Calculated properties

| formula | symmetry | functional | result |
|---|---|---|---|
| Ba4In2O7 | Cmcm | r²SCAN+rVV10 | energy of exfoliation 27.3 meV/Å²; per-atom exfoliation energy 37 meV per atom; ionisation energy of the monolayer 3.01 eV; monolayer EA 1.56 eV |
| orthorhombic TaO$_{2}$Cl | Cmcm | r²SCAN+rVV10 | energy of exfoliation 15.7 meV/Å²; per-atom exfoliation energy 27 meV per atom; ionisation energy of the monolayer 8.48 eV; monolayer EA 5.59 eV |
| orthorhombic NbMoS$_{4}$ | Cmm2 | r²SCAN+rVV10 | energy of exfoliation 22.7 meV/Å²; per-atom exfoliation energy 70 meV per atom; exfoliation energy relative to a lower-energy bulk stacking 24.7 meV/Å²; ionisation energy of the monolayer 6.31 eV |
| monoclinic CeS$_{2}$Br$_{2}$ | C2/m | r²SCAN+rVV10 | energy of exfoliation 11.8 meV/Å²; per-atom exfoliation energy 54 meV per atom; exfoliation energy relative to a lower-energy bulk stacking 12.3 meV/Å²; ionisation energy of the monolayer 6.49 eV |
| CeYC2Cl2 | Cm | r²SCAN+rVV10 | energy of exfoliation 13.8 meV/Å²; per-atom exfoliation energy 30 meV per atom; single-layer electronic density of states at the Fermi energy 0.36 per eV per atom; vacuum level difference between the two sides of the monolayer 0.03 eV; single-layer total magnetization 0.93 μB per formula unit |
| trigonal AlGeSe$_{3}$ | P$\bar{3}$1m | r²SCAN+rVV10 | energy of exfoliation 15.9 meV/Å²; per-atom exfoliation energy 56 meV per atom; exfoliation energy relative to a lower-energy bulk stacking 17.7 meV/Å²; ionisation energy of the monolayer 6.17 eV |
| orthorhombic Ca$_{3}$Pt | Cmcm | r²SCAN+rVV10 | energy of exfoliation 58.3 meV/Å²; per-atom exfoliation energy 277 meV per atom; single-layer electronic density of states at the Fermi energy 0.53 per eV per atom; Φ$_{monolayer}$ 2.82 eV; single-layer thickness (outermost atoms, center to center) 4.38 angstrom |
| monoclinic GeSiS$_{3}$ | P2$_{1}$/c | r²SCAN+rVV10 | energy of exfoliation 17.1 meV/Å²; exfoliation energy without dispersion correction 3.92 meV/Å² |
| rhombohedral BaLaIr | R$\bar{3}$m | r²SCAN+rVV10 | energy of exfoliation 38.9 meV/Å²; per-atom exfoliation energy 208 meV per atom; exfoliation energy relative to a lower-energy bulk stacking 42.4 meV/Å²; single-layer electronic density of states at the Fermi energy 0.94 per eV per atom; vacuum level difference between the two sides of the monolayer 0.29 eV |
| mackinawite (FeS) | - | r²SCAN+rVV10 | energy of exfoliation 20.7 meV/Å²; exfoliation energy without dispersion correction 4.97 meV/Å² |